DFT results

cubic PtAg$_{3}$ (space group Pm-3m) was studied in MACE-MPA-0 (machine-learned potential), where its cell volume V equals 68.91 Å³ and its number of atoms in the cell equals 4.